Calculations on BaSrZrTiO6 (F-43m) with HSE06 yield an E_form of -3.3 eV per atom.
With r²SCAN, we obtain for Li3FeF6 (lithium hexafluoroferrate) (C2/m) an E_form of -2.9 eV per atom.
With PW91, we obtain for HfZrN2 (P4mm) (remark: doubtful: it includes the strain energy of another functional's geometry) an E_form of -2.0 eV per atom.
Calculations on Ca2LaPd2 (R-3) with r²SCAN yield an E_form of -0.6 eV per atom.
Calculations on BaU2O7 (I4/mmm) with r²SCAN+rVV10 yield an E_form of -3.3 eV per atom. When BaU2O7 (I41/amd) is measured, the formation enthalpy is -3237.2 kJ/mol, or -3.3551 eV/atom (298.15 K, solution calorimetry).
Calculations on Sn3Ge6Si (R3m) with LDA yield an E_form of 0.1 eV per atom.
Calculations on BaCaZr2O6 (P42mc) with r²SCAN yield an E_form of -3.6 eV per atom.
With r²SCAN+rVV10, we obtain for tetragonal bismuth oxyiodide an E_form of -1.1 eV per atom.
With r²SCAN+U, we obtain for Li9Cr2F15 (P-1) an E_form of -3.1 eV per atom.
With r²SCAN+rVV10, we obtain for Cs2GeTeSe2 (C2/m) an E_form of -1.0 eV per atom.
Calculations on RbEuO2 (R-3m) with r²SCAN+rVV10 yield an E_form of -2.6 eV per atom.
With PBE, we obtain for Ir3Zn (Pm-3m) an E_form of 0.1 eV per atom.
With r²SCAN, we obtain for Li2Mg2In (I4/m) an E_form of -0.2 eV per atom.
Calculations on Cs2Pb2S3 (C2) with r²SCAN yield an E_form of -0.9 eV per atom.
With r²SCAN, we obtain for TaVC2 (P63/mmc) an E_form of -0.5 eV per atom.
With r²SCAN+D4, we obtain for TeO2 (tellurium dioxide) (Pnna) an E_form of -1.1 eV per atom. In experiments on TeO2 (P41212), the formation enthalpy is -77.75 kcal/mol, or -1.124 eV/atom (298 K).
Calculations on La2TbAl6 (P6/mmm) with r²SCAN yield an E_form of -0.5 eV per atom.
Calculations on LiN3 (lithium azide) (R-3m) with r²SCAN+D3(BJ) (remark: doubtful: it includes the strain energy of another functional's geometry) yield an E_form of -0.2 eV per atom. Experiment gives LiN3 (C2/m) a formation enthalpy of 10.8 kJ/mol (298 K).
Calculations on Ca3BN4 (Cmmm) with PBEsol yield an E_form of -0.9 eV per atom.
With r²SCAN, we obtain for Cs3PdF5 (Pnma) an E_form of -2.5 eV per atom.
Calculations on Bi4Ti3O12 (bismuth titanate) (R3) with r²SCAN yield an E_form of -2.2 eV per atom.
With rev-vdW-DF2, we obtain for W2Hf2S3Te5 (Pm) an E_form of -0.6 eV per atom.
With PBE, we obtain for VB (vanadium monoboride) (Pnma) an E_form of -0.8 eV per atom. Experimentally, VB (Cmcm) has a formation enthalpy of -138.49 kJ/mol, or -0.71768 eV/atom (298 K).
Calculations on NiPtHg4 (P4/mmm) with r²SCAN yield an E_form of 0.0 eV per atom.